{"formula": "monoclinic NaLaP4O12", "sg": "P21/c, No. 14", "xc": "r2SCAN meta-GGA", "conventional cell volume [Å³]": 967.0, "number of atoms in the cell": 72}
{"formula": "cubic palladium (Pd)", "sg": "Im-3m, No. 229", "xc": "MEAM (force field)", "conventional cell volume (2 atoms) [Å³]": 28.20}
{"formula": "hexagonal ScW3N6", "sg": "P63/mcm, No. 193", "xc": "r2SCAN meta-GGA", "conventional cell volume (Z = 2) [Å³]": 238.6}
{"formula": "trigonal Ru2Co3AgAl6", "sg": "P-3m1, No. 164", "xc": "PET-OMat-S (machine-learned potential)", "conventional cell volume (12 atoms) [Å³]": 156.7}